First-principles data

When WSi2P4 (R3m) is calculated with r2SCAN+rVV10, the magnetization M is 0.00 μB per atom. We ran r2SCAN+rVV10 on the (10-10) surface of Hf2Se (P63/mmc) and found that its WF is 4.14 eV. We ran vdW-DF on fcc aluminium (uniaxially strained by -2% along [001]) (remark: doubtful) and found that its elastic strain energy is 2.436 meV/atom. When a (11-20)-oriented surface of HfNbCN (P3m1, no. 156) (9.3 Å thick film) is calculated with GGA-PBEsol, the surface energy per unit area is 3.41 J/m2. Measurements on HfC (Fm-3m) find a formation enthalpy of -1.08 eV/atom (NaCl-type). When rock-salt hafnium(IV) carbide (Fm-3m, no. 225) is calculated with GGA-PBEsol, the enthalpy of formation is -1.01 eV per atom. When InTeCl (Pm) is calculated with HSE06, the calculated smallest direct gap is 2.38 eV. We ran HSE06@PBE on BeHgS2 (R3m, no. 160) (uniaxial strain ∥ [0001]: +3.6%, transverse dimensions constant) and found that its calculated electronic band gap is 1.52 eV. When ZnCdSc4O8 (F-43m, no. 216) is calculated with r²SCAN, the hole eff. mass (directional harmonic avg.) is 0.992 m0. When CoNiAl2 (P4/mmm) is calculated with r²SCAN, the max. atomic moment is 0.99 Bohr magnetons, the magnetisation μ0M is 0.25 T, the magnitude of the spin polarization at the Fermi level is 33 % and the energetic preference for ferromagnetism over the lowest-lying alternative ordering is 27 meV per magnetic atom. When TaW3 (Pm-3m, no. 221) (in the TaCo3 lattice) is calculated with PET-OMAD-S (machine-learned potential), the lowest Γ-point phonon frequency excluding acoustic modes (imaginary reported as negative) is 222.2 1/cm. When CsAlI4 (caesium tetraiodoaluminate) (I-4, no. 82) is calculated with r2SCAN+rVV10, the crystal density is 4.26 g/cm³, the ΔE vs. competing phases is -87 meV/atom and the E_coh is 2.90 eV per atom. When Fe4H (I-42m, no. 121) (transition: Curie) is calculated with PBE force theorem, mean field, the mean-field TC from force-theorem exchange parameters is 2084 K. When BaPt (P-6m2, no. 187) is calculated with GGA-PBE, the crystal density is 8.35 g/cm³, the ΔE vs. competing phases is 213 meV/atom and the E_coh is 4.30 eV per atom. In the lab, unstrained Al4C3 (R-3m) shows a refractive index of 2.7 (at 589 nm, single value). When rhombohedral tetraaluminium tricarbide (R-3m, no. 166) (biaxially strained by -1% in the (0001) plane) is calculated with GGA-PBEsol, the lowest Γ-point phonon frequency excluding acoustic modes (imaginary reported as negative) is 166.3 1/cm, the average high-frequency dielectric constant is 8.034 and the n_avg (long-wavelength limit, mean over directions) is 2.834. We ran r²SCAN on NiAsP (P213) and found that its α_sol (flat surface) is 43 %, its plasmonic quality factor −ε1/ε2 at 633 nm is 0.00, its reflectance (633 nm) is 57 %, its daylight transmittance at a film thickness of 10 nm is 10 %, its variation of reflectance R with polarisation at 633 nm is 0 points and its second-largest principal plasma energy ħω_p as a fraction of the largest is 1. We ran r²SCAN on WMoSi4 (Cccm, no. 66) and found that its crystal density is 8.13 g/cm³, its ΔE vs. competing phases is 37 meV/atom and its density of states at the Fermi level is 0.032 per eV per atom.